First-principles data

With r2SCAN meta-GGA, we obtain for RhAl$_4$ [I4/m, #87] a cell volume (Z = 2) of 145.6 Å³.
Calculations on LaTiBiO$_6$ [P312, #149] with r2SCAN+rVV10 yield a cell volume V (Z = 1) of 127.6 Å³ and a volume per atom of 14.18 Å³.
With r2SCAN meta-GGA, we obtain for MoFeGa6 [Pmn21] a volume of the unit cell of 284.6 Å³ and a number of formula units Z of 2.
With PET-OMAD-S (machine-learned potential), we obtain for Y3In2Ga3N8 [Cm] a volume of the unit cell (Z = 2) of 390.8 Å³ and a volume per atom of 12.21 Å³.